vulcanite CuTe by r2SCAN+rVV10 (remark: doubtful) => density of states within about 0.2 eV of the Fermi level 0.332 states/eV per atom
FeIr3 [Imm2, No. 44] by DFT (r2SCAN) => states at the Fermi level 0.64 per eV per atom
CsNaFe2I8 [P-3, No. 147] by r2SCAN+U+rVV10 => energy above hull 46 meV/atom, density 4.36 g/cm³, formation energy with spin-orbit coupling -0.723 eV/atom
HfTe4Br6 [P-1, No. 2] by r2SCAN+rVV10 => mean Bader charge (Hf) 2.32 e, mean Bader charge (Te) 0.33 e, mean Bader charge (Br) -0.61 e
Na4CuPt3O8 [C2/m] by r2SCAN shifted to the HSE06 gap => calculated onset above band gap 0.10 eV, onset of direct absorption at 10 per μm 2.93 eV, direct absorption at 589 nm 0.00 per μm, efficiency of an ideal solar cell 0.5 μm thick by direct absorption 7.5 %
NiSnSb [Pmn21] by DFT (r2SCAN) (remark: metallic, and in good metals electrons carry most of the heat) => bulk over shear modulus 2.88, longitudinal sound speed 4.06 km/s, transverse sound speed 1.98 km/s, mean sound speed 2.22 km/s, Debye temperature 241 K, minimum lattice thermal conductivity 0.59 W/(m K)
ScPtGa [P6_3/mmc, No. 194] by DFT (r2SCAN) => density of states within about 0.2 eV of the Fermi level 0.378 states/eV per atom
RbGaPaCl6 [P-31c, No. 163] by r2SCAN+rVV10 => mean Bader charge (Rb) 0.88 e, mean Bader charge (Ga) 0.80 e, mean Bader charge (Pa) 2.48 e, mean Bader charge (Cl) -0.69 e